Calculated properties

1T-tin(IV) selenide
functional: full matrix elements in PBEsol, on HSE06's bands
full-matrix-element electron mobility: 92 cm²/Vs

Nd8P4S3 in C2/m, (20-1)-oriented surface
functional: r2SCAN+rVV10
surface energy per unit area: 0.89 J/m^2

Pd4SnBi in F-43m
functional: PBEsol
remark: without LO-TO splitting
ω_max(Γ): 283 1/cm

Sc3Cu in Immm, neutral Cu interstitial, 36-atom cell
functional: PBEsol
near-Fermi-level density of states (DOS, window half-width ≈ 0.4 eV): 1.154 states/eV per atom

strontium silver titanium oxide (SrAg3Ti4O12) in Im-3
functional: r2SCAN
highest-frequency Ti NQR line: 1.35 MHz
electric field gradient Vzz at O: 4.48 ×10²¹ V/m²
O quadrupolar asymmetry parameter ηQ: 0.89
size of the O NMR quadrupolar coupling CQ: 2.77 MHz
highest-frequency O NQR line: 0.746 MHz

TaTi2SiC4 in P3m1, -4.5% biaxial strain in the (10-10) plane
functional: vdW-DF3-opt2
V/N: 12.1 Å³/atom

SrSc2S4 in Pnma, Sc vacancy, site 4c at 0.06 0.25 0.39
functional: r2SCAN with HSE06 band edges
remark: further charges may be stable
(+3/+1) level relative to the valence band maximum: 0.12 eV
(+3/+1) level's depth below the conduction band minimum: 2.21 eV
(+1/−1) level relative to the valence band maximum: 0.70 eV
(+1/−1) level's depth below the conduction band minimum: 1.63 eV
(−1/−3) level relative to the valence band maximum: 1.03 eV
(−1/−3) level's depth below the conduction band minimum: 1.30 eV

zinc scandium vanadium oxide (ZnSc2VO6) in P1
functional: r2SCAN+U
electron band mass: 4.20 m₀

potassium sodium iron chloride (K2NaFeCl6) in Fm-3m
functional: r2SCAN+U+rVV10 shifted to the HSE06 gap
n(0): 1.76
high-frequency dielectric constant: 3.10
n(589 nm): 1.83
Abbe's number: 13
photon energy hν at the 1 per micron onset of direct absorption: 3.27 eV
calculated energy difference ΔE (absorption onset minus band gap): 0.22 eV

platinum bismuth antimonide (PtBiSb) in P2_13
functional: r2SCAN
shear modulus μ: 47 GPa
Young's modulus: 123 GPa

6H-CaAlSi in P63/mmc
functional: r2SCAN
volume-normalized absorption cross section of a small nanosphere in water (400–700 nm): 14 μm²/μm³
volume-normalized absorption cross section of a small nanosphere in water (700–1350 nm): 9.3 μm²/μm³

palladium copper antimonide (Pd9Cu2Sb) in P4/mmm
functional: r2SCAN
mean atoms-in-molecules (AIM) basin volume for Pd: 15.4 Å3
mean atoms-in-molecules (AIM) basin volume for Cu: 11.4 Å3
mean atoms-in-molecules (AIM) basin volume for Sb: 16.4 Å3

rubidium magnesium hydride (Rb4Mg3H10) in Cmce, CB electrons
functional: r2SCAN + spin-orbit coupling
peak τ-scaled power factor σS²/τ at 300 K: 9.5 ×10¹⁰ W/(m K² s)
peak τ-scaled power factor σS²/τ at 600 K: 25 ×10¹⁰ W/(m K² s)
peak τ-scaled power factor σS²/τ at 900 K: 37 ×10¹⁰ W/(m K² s)

indium niobium sulfide (InNb3S6) in P6_3/mcm
functional: HSE06
calculated electronic band gap: 0.00 eV

sodium yttrium bismuth telluride (Na2YBiTe4) in P2/m, (100) biaxial strain, ε∥ = +2%, ε⊥ = 0
functional: PBEsol
lowest optical phonon frequency at Γ (imaginary shown as negative): 35.62 1/cm
mean high-frequency relative permittivity: 9.887
mean long-wavelength refractive index: 3.144

calcium iridium silicide (Ca2Ir12Si7) in P-6
functional: r2SCAN
ε2^inter(3 eV): 16
ε2^inter(5 eV): 8.4

magnesium manganese fluoride (MgMnF4) in Cmmm
functional: r2SCAN+U, quasi-harmonic to first order
average linear thermal expansion coefficient at 300 K (r2SCAN+U): 7.5 10⁻⁶/K
average linear CTE (300–1000 K, r2SCAN+U): 9.3 10⁻⁶/K
thermodynamic Grüneisen parameter at 300 K from r2SCAN with a Hubbard U correction: 0.74
αK_T at 300 K from r²SCAN+U: 2.15 MPa/K
coefficient of linear thermal expansion (CLTE) in the a direction at 300 K calculated with r²SCAN+U: 7.5 10⁻⁶/K
b-axis thermal expansion coefficient at 300 K (r2SCAN+U): 0.7 10⁻⁶/K

wurtzite aluminium nitride, C diffusing interstitially, q=+2
functional: HSE06
remark: this method missed its lab check
(0 0 1) in-plane migration barrier: 1.39 eV

sodium lanthanum titanium oxide (Na2La2Ti3O10) in I4/mmm
functional: r2SCAN
effective LO phonon energy ħω_LO: 63 meV

V-Ni-Pd compound V2Ni3Pd in Pmm2
functional: r2SCAN
formation energy per atom: -0.21 eV/atom

lithium platinum chloride (Li2PtCl4) in P4/mmm
functional: r2SCAN
V/N: 21.7 Å³/atom

Ta-terminated tungsten carbide-structured TaN(10−11)–CoAl(110) interface
functional: r2SCAN+rVV10
interfacial work of separation: 4.11 J/m^2
work of adhesion (limited to the metal's work of cohesion): 4.11 J/m^2
contact angle: 57 degrees
interfacial separation: 2.25 Å

yttrium bismuth telluride (Y6BiTe5) in C2/m
functional: r2SCAN+rVV10
occupied Te 5s band center relative to the Fermi level: -12.99 eV
5p-projected electron count per Te site in the occupied bands: 4.5
occupied Te 5p band center relative to the Fermi level: -4.69 eV

rubidium cerium cadmium sulfide (Rb3Ce2CdS6) in C2/m
functional: r2SCAN+rVV10
formation energy per atom: -1.74 eV/atom